First-principles data

[GGA-PBEsol] Be2PbS3 [P-3m1]: min. optical phonon freq. at Γ (imag. as negative) = -203.8 cm^-1